First-principles data

At the r2SCAN level, B6 Fe20 Mn3 [Fm-3m] shows a cell volume V (116 atoms) of 1224 Å³. At the r2SCAN level, AlB2N2P [P3m1] shows a cell volume V (6 atoms) of 56.53 Å³. According to rev-vdW-DF2, CsK2Br3 [Immm] has a cell volume V (Z = 2) of 488.3 Å³ and a volume per atom of 40.69 Å³. At the r2SCAN level, As2 Au1 Cu1 Sr2 [P-6m2] shows a cell volume V of 142.2 Å³, a number of formula units Z of 1 and a volume per atom of 23.69 Å³. At the PBE+D3(BJ) level, Mo1 Se2 Te2 V1 [P3m1] shows a cell volume V of 129.6 Å³ and a number of atoms in the cell of 6. At the MACE-MPA-0 (machine-learned potential) level, Heusler TaRu₂Al [Fm-3m] shows a cell volume V (Z = 4) of 236.2 Å³. At the r2SCAN level, rutile molybdenum dioxide shows a cell volume V (Z = 2) of 68.49 Å³. According to HSE06, Ca2CdZn2Te5 [I-4m2] has a cell volume V of 717.7 Å³, a number of formula units Z of 2 and a volume per atom of 35.88 Å³.